First-principles data

Cs2TlInCl6 in Fm-3m / r2SCAN+rVV10 / highest-frequency Cl NQR line 11.3 MHz
K2FePuO6 in Fm-3m / r2SCAN+U / highest-frequency O NQR line 1.49 MHz
HfPtZn$_{11}$ in C2/m, #12 / DFT (r2SCAN) / highest-frequency Hf NQR line 57.6 MHz
CuRhSr$_{2}$Zn$_{6}$ in Fm$\bar{3}$m, #225 / DFT (r2SCAN) / highest-frequency Zn NQR line 10.3 MHz
Bi$_{2}$Cu$_{2}$O$_{4}$S$_{2}$Sc in I4/mmm, #139 / r2SCAN+rVV10 / highest-frequency O NQR line 0.802 MHz / electric field gradient (EFG) V$_{zz}$ at sulfur nuclei -3.25 ×10²¹ V/m² / EFG asymmetry parameter η at the S site 0.00 / magnitude of the S quadrupole coupling constant 5.46 MHz / highest-frequency S NQR line 2.73 MHz